According to r2SCAN + spin-orbit coupling, mobile electrons in Cu₃AsO₄ (#121) (remark: The undoped crystal's own electrons and holes change the coefficient by 10 μV/K or more up to 10²⁰ per cm³ at 300 K, up to 10²¹ at 600 K and up to 10²¹ at 900 K, and the second set's often at heavier doping and lower temperature too. Those values hang on the overlap, and on giving electrons and holes the same relaxation time. r2SCAN can close a real gap. HSE06 gives these bands a gap of 0.39 eV) has a highest power factor over relaxation time (300 K) of 4.2 ×10¹⁰ W/(m K² s), a highest power factor over relaxation time (600 K) of 11 ×10¹⁰ W/(m K² s) and a highest power factor over relaxation time (900 K) of 19 ×10¹⁰ W/(m K² s). At the DFT (r2SCAN) level, ordered CaMg₀.₅Zn₀.₅ (#123) shows a resistivity times mean free path along worst axis of 12.2 ×10⁻¹⁶ Ω m².